Simulation summary

Formula & Symmetry & Case & Functional & Hole mass (harmonic mean over directions) [m_e] \\
\hline
BGa$_{3}$P$_{4}$ & I$\bar{4}$2m, No. 121 & pressurized to 12 GPa & r²SCAN & 0.265 \\